DFT results

r²SCAN run on orthorhombic Cu8Ge2Si [Immm] finished: mean Bader basin volume (Cu) = 11.9 Å³, mean Bader basin volume (Ge) = 15.2 Å³, mean Bader basin volume (Si) = 13.3 Å³
r²SCAN run on orthorhombic NaVP2S6 [Fdd2] finished: mean Bader basin volume (Na) = 10.0 Å³, mean Bader basin volume (V) = 10.0 Å³, mean Bader basin volume (P) = 10.9 Å³, mean Bader basin volume (S) = 32.1 Å³
r²SCAN run on tetragonal SrPd4Si4 [P42/nmc] finished: mean Bader basin volume (Sr) = 17.9 Å³, mean Bader basin volume (Pd) = 19.0 Å³, mean Bader basin volume (Si) = 14.5 Å³
r2SCAN+U run on monoclinic Cs2GaNpBr6 [C2/m] finished: mean Bader basin volume (Cs) = 43.4 Å³, mean Bader basin volume (Ga) = 23.5 Å³, mean Bader basin volume (Np) = 22.0 Å³, mean Bader basin volume (Br) = 44.4 Å³
r²SCAN run on monoclinic SnIr3Te5 [P2/m] finished: mean Bader basin volume (Sn) = 21.4 Å³, mean Bader basin volume (Ir) = 21.4 Å³, mean Bader basin volume (Te) = 25.6 Å³
r²SCAN run on monoclinic MnNi4Al [C2/m] finished: mean Bader basin volume (Mn) = 10.7 Å³, mean Bader basin volume (Ni) = 12.9 Å³, mean Bader basin volume (Al) = 5.6 Å³
r²SCAN run on CuScS2 [C2/m] finished: mean Bader basin volume (Cu) = 13.8 Å³, mean Bader basin volume (Sc) = 10.1 Å³, mean Bader basin volume (S) = 25.8 Å³
r2SCAN+rVV10 run on HgGaPaCl6 [P-31c] finished: mean Bader basin volume (Hg) = 42.2 Å³, mean Bader basin volume (Ga) = 24.2 Å³, mean Bader basin volume (Pa) = 17.9 Å³, mean Bader basin volume (Cl) = 34.1 Å³
r2SCAN+rVV10 run on Sc3SbTe2 [C2/c] finished: mean Bader basin volume (Sc) = 12.4 Å³, mean Bader basin volume (Sb) = 38.2 Å³, mean Bader basin volume (Te) = 37.9 Å³
r2SCAN+rVV10 run on orthorhombic CsYbAlSe3 [Cmcm] finished: mean Bader basin volume (Cs) = 38.3 Å³, mean Bader basin volume (Yb) = 16.3 Å³, mean Bader basin volume (Al) = 6.6 Å³, mean Bader basin volume (Se) = 40.2 Å³
r²SCAN run on orthorhombic Co2HfGe [Cmcm] finished: mean Bader basin volume (Co) = 14.0 Å³, mean Bader basin volume (Hf) = 13.2 Å³, mean Bader basin volume (Ge) = 15.6 Å³
r2SCAN+rVV10 run on orthorhombic K2ScCl5 [Pnma] finished: mean Bader basin volume (K) = 21.9 Å³, mean Bader basin volume (Sc) = 9.5 Å³, mean Bader basin volume (Cl) = 32.3 Å³
r²SCAN run on orthorhombic La2YAg [Imm2] finished: mean Bader basin volume (La) = 31.8 Å³, mean Bader basin volume (Y) = 26.5 Å³, mean Bader basin volume (Ag) = 34.6 Å³
r²SCAN run on trigonal KNaPbF6 [P-31c] finished: mean Bader basin volume (K) = 21.0 Å³, mean Bader basin volume (Na) = 8.3 Å³, mean Bader basin volume (Pb) = 13.1 Å³, mean Bader basin volume (F) = 18.6 Å³
r²SCAN run on cubic Zr6Rh7Ga16 [Fm-3m] finished: mean Bader basin volume (Zr) = 15.3 Å³, mean Bader basin volume (Rh) = 19.2 Å³, mean Bader basin volume (Ga) = 15.0 Å³
r2SCAN+rVV10 run on Cs3K2CuP2 [R-3m] finished: mean Bader basin volume (Cs) = 35.6 Å³, mean Bader basin volume (K) = 22.3 Å³, mean Bader basin volume (Cu) = 19.9 Å³, mean Bader basin volume (P) = 44.0 Å³